Computed values

tetragonal ordered Ta<sub>0.2</sub>Nb<sub>0.8</sub>Rh [#123]
functional: r2SCAN
plasma energy: 6.97 eV
root-mean-square Fermi velocity: 6.12 ×10⁵ m/s
electrical resistivity times electron MFP: 6.55 ×10⁻¹⁶ Ω m²
ω<sub>p</sub>,min: 6.69 eV
largest principal value of ω<sub>p</sub>: 7.11 eV
resistivity × MFP along the best axis: 6.07 ×10⁻¹⁶ Ω m²

LaCo8Si5 [I4/mcm]
functional: r2SCAN
plasma energy: 2.16 eV
root-mean-square Fermi velocity: 2.58 ×10⁵ m/s
electrical resistivity times electron MFP: 29.4 ×10⁻¹⁶ Ω m²
ω<sub>p</sub>,min: 1.90 eV
largest principal value of ω<sub>p</sub>: 2.28 eV
resistivity × MFP along the best axis: 26.6 ×10⁻¹⁶ Ω m²

CaPdZn2Ga [Imm2]
functional: r2SCAN
plasma energy: 6.04 eV
root-mean-square Fermi velocity: 7.95 ×10⁵ m/s
electrical resistivity times electron MFP: 11.4 ×10⁻¹⁶ Ω m²
ω<sub>p</sub>,min: 5.47 eV
largest principal value of ω<sub>p</sub>: 6.46 eV
resistivity × MFP along the best axis: 9.95 ×10⁻¹⁶ Ω m²

tetragonal ordered Hg<sub>0.2</sub>Cd<sub>0.8</sub>O [#87]
functional: r2SCAN
plasma energy: 1.08 eV
root-mean-square Fermi velocity: 2.70 ×10⁵ m/s
electrical resistivity times electron MFP: 200 ×10⁻¹⁶ Ω m²
ω<sub>p</sub>,min: 1.02 eV
largest principal value of ω<sub>p</sub>: 1.20 eV
resistivity × MFP along the best axis: 114 ×10⁻¹⁶ Ω m²

orthorhombic SrPdGa<sub>2</sub>Ge [#63]
functional: r2SCAN
plasma energy: 4.48 eV
root-mean-square Fermi velocity: 7.46 ×10⁵ m/s
electrical resistivity times electron MFP: 19.0 ×10⁻¹⁶ Ω m²
ω<sub>p</sub>,min: 4.38 eV
largest principal value of ω<sub>p</sub>: 4.57 eV
resistivity × MFP along the best axis: 18.9 ×10⁻¹⁶ Ω m²

cubic AgGa<sub>7</sub> [#225]
functional: r2SCAN
plasma energy: 9.19 eV
root-mean-square Fermi velocity: 14.0 ×10⁵ m/s
electrical resistivity times electron MFP: 8.50 ×10⁻¹⁶ Ω m²

Sr2ScIr4Ge3 [P-4m2]
functional: r2SCAN
plasma energy: 3.27 eV
root-mean-square Fermi velocity: 4.34 ×10⁵ m/s
electrical resistivity times electron MFP: 20.6 ×10⁻¹⁶ Ω m²
ω<sub>p</sub>,min: 2.85 eV
largest principal value of ω<sub>p</sub>: 3.46 eV
resistivity × MFP along the best axis: 18.0 ×10⁻¹⁶ Ω m²

rhombohedral Ag<sub>4</sub>Ge<sub>2</sub>Te<sub>5</sub> [#166]
functional: r²SCAN+rVV10
plasma energy: 2.55 eV
root-mean-square Fermi velocity: 3.90 ×10⁵ m/s
electrical resistivity times electron MFP: 32.3 ×10⁻¹⁶ Ω m²
ω<sub>p</sub>,min: 1.38 eV
largest principal value of ω<sub>p</sub>: 2.96 eV
resistivity × MFP along the best axis: 24.5 ×10⁻¹⁶ Ω m²

Mg2AuGe [Pmmn]
functional: r2SCAN
plasma energy: 6.79 eV
root-mean-square Fermi velocity: 11.9 ×10⁵ m/s
electrical resistivity times electron MFP: 13.5 ×10⁻¹⁶ Ω m²
ω<sub>p</sub>,min: 5.47 eV
largest principal value of ω<sub>p</sub>: 8.08 eV
resistivity × MFP along the best axis: 10.5 ×10⁻¹⁶ Ω m²

orthorhombic Ni<sub>3</sub>Pt<sub>13</sub> [#38]
functional: r2SCAN
plasma energy: 5.00 eV
root-mean-square Fermi velocity: 3.52 ×10⁵ m/s
electrical resistivity times electron MFP: 8.37 ×10⁻¹⁶ Ω m²
ω<sub>p</sub>,min: 4.77 eV
largest principal value of ω<sub>p</sub>: 5.12 eV
resistivity × MFP along the best axis: 7.97 ×10⁻¹⁶ Ω m²

cubic Ba<sub>2</sub>CaRuO<sub>6</sub> [#225]
functional: r2SCAN
plasma energy: 1.31 eV
root-mean-square Fermi velocity: 1.24 ×10⁵ m/s
electrical resistivity times electron MFP: 37.7 ×10⁻¹⁶ Ω m²
spin polarization of the current: 100 %

monoclinic Ca<sub>4</sub>NiZn [#15]
functional: r2SCAN
plasma energy: 2.58 eV
root-mean-square Fermi velocity: 3.61 ×10⁵ m/s
electrical resistivity times electron MFP: 28.7 ×10⁻¹⁶ Ω m²
ω<sub>p</sub>,min: 2.34 eV
largest principal value of ω<sub>p</sub>: 2.89 eV
resistivity × MFP along the best axis: 23.7 ×10⁻¹⁶ Ω m²

orthorhombic Hf<sub>4</sub>CuGa<sub>3</sub> [#25]
functional: r2SCAN
plasma energy: 3.80 eV
root-mean-square Fermi velocity: 3.78 ×10⁵ m/s
electrical resistivity times electron MFP: 13.3 ×10⁻¹⁶ Ω m²
ω<sub>p</sub>,min: 2.73 eV
largest principal value of ω<sub>p</sub>: 4.84 eV
resistivity × MFP along the best axis: 8.32 ×10⁻¹⁶ Ω m²

Mg3Ga2 [Immm]
functional: r2SCAN
plasma energy: 7.14 eV
root-mean-square Fermi velocity: 11.6 ×10⁵ m/s
electrical resistivity times electron MFP: 11.8 ×10⁻¹⁶ Ω m²
ω<sub>p</sub>,min: 5.79 eV
largest principal value of ω<sub>p</sub>: 9.07 eV
resistivity × MFP along the best axis: 8.00 ×10⁻¹⁶ Ω m²

rhombohedral Y<sub>2</sub>Co<sub>3</sub>Ni [#166]
functional: r2SCAN
plasma energy: 2.86 eV
root-mean-square Fermi velocity: 4.10 ×10⁵ m/s
electrical resistivity times electron MFP: 26.3 ×10⁻¹⁶ Ω m²
ω<sub>p</sub>,min: 2.52 eV
largest principal value of ω<sub>p</sub>: 3.01 eV
resistivity × MFP along the best axis: 22.7 ×10⁻¹⁶ Ω m²

orthorhombic Fe<sub>14</sub>IrGa [#65]
functional: r2SCAN
plasma energy: 4.46 eV
root-mean-square Fermi velocity: 4.34 ×10⁵ m/s
electrical resistivity times electron MFP: 13.6 ×10⁻¹⁶ Ω m²
ω<sub>p</sub>,min: 4.08 eV
largest principal value of ω<sub>p</sub>: 4.92 eV
resistivity × MFP along the best axis: 10.6 ×10⁻¹⁶ Ω m²

hexagonal Mn<sub>4</sub>InC<sub>2</sub>As [#187]
functional: r2SCAN
plasma energy: 1.21 eV
root-mean-square Fermi velocity: 1.98 ×10⁵ m/s
electrical resistivity times electron MFP: 74.2 ×10⁻¹⁶ Ω m²
ω<sub>p</sub>,min: 1.16 eV
largest principal value of ω<sub>p</sub>: 1.31 eV
resistivity × MFP along the best axis: 73.7 ×10⁻¹⁶ Ω m²

orthorhombic La<sub>2</sub>SnSi<sub>2</sub> [#65]
functional: r2SCAN
plasma energy: 3.85 eV
root-mean-square Fermi velocity: 5.15 ×10⁵ m/s
electrical resistivity times electron MFP: 18.4 ×10⁻¹⁶ Ω m²
ω<sub>p</sub>,min: 3.37 eV
largest principal value of ω<sub>p</sub>: 4.52 eV
resistivity × MFP along the best axis: 13.9 ×10⁻¹⁶ Ω m²

W2Ga2Al7 [C2/m]
functional: r2SCAN
plasma energy: 3.40 eV
root-mean-square Fermi velocity: 5.03 ×10⁵ m/s
electrical resistivity times electron MFP: 23.4 ×10⁻¹⁶ Ω m²
ω<sub>p</sub>,min: 2.36 eV
largest principal value of ω<sub>p</sub>: 3.98 eV
resistivity × MFP along the best axis: 18.7 ×10⁻¹⁶ Ω m²

ScZr2Rh2 [Cmcm]
functional: r2SCAN
plasma energy: 3.82 eV
root-mean-square Fermi velocity: 4.26 ×10⁵ m/s
electrical resistivity times electron MFP: 15.8 ×10⁻¹⁶ Ω m²
ω<sub>p</sub>,min: 1.73 eV
largest principal value of ω<sub>p</sub>: 5.12 eV
resistivity × MFP along the best axis: 8.76 ×10⁻¹⁶ Ω m²

CePd6Bi [P4/mmm]
functional: r2SCAN
plasma energy: 3.04 eV
root-mean-square Fermi velocity: 3.66 ×10⁵ m/s
electrical resistivity times electron MFP: 21.2 ×10⁻¹⁶ Ω m²
ω<sub>p</sub>,min: 1.91 eV
largest principal value of ω<sub>p</sub>: 3.47 eV
resistivity × MFP along the best axis: 16.7 ×10⁻¹⁶ Ω m²

tetragonal TiGaAl [#141]
functional: r2SCAN
plasma energy: 3.50 eV
root-mean-square Fermi velocity: 5.00 ×10⁵ m/s
electrical resistivity times electron MFP: 20.7 ×10⁻¹⁶ Ω m²
ω<sub>p</sub>,min: 3.02 eV
largest principal value of ω<sub>p</sub>: 3.72 eV
resistivity × MFP along the best axis: 18.0 ×10⁻¹⁶ Ω m²

trigonal Sc<sub>3</sub>Co<sub>8</sub>Sn [#156]
functional: r2SCAN
plasma energy: 2.36 eV
root-mean-square Fermi velocity: 2.05 ×10⁵ m/s
electrical resistivity times electron MFP: 20.7 ×10⁻¹⁶ Ω m²
ω<sub>p</sub>,min: 2.35 eV
largest principal value of ω<sub>p</sub>: 2.40 eV
resistivity × MFP along the best axis: 20.4 ×10⁻¹⁶ Ω m²

tetragonal ScHf<sub>5</sub>Si<sub>4</sub> [#83]
functional: r2SCAN
plasma energy: 2.80 eV
root-mean-square Fermi velocity: 3.03 ×10⁵ m/s
electrical resistivity times electron MFP: 20.4 ×10⁻¹⁶ Ω m²
ω<sub>p</sub>,min: 2.42 eV
largest principal value of ω<sub>p</sub>: 3.43 eV
resistivity × MFP along the best axis: 14.0 ×10⁻¹⁶ Ω m²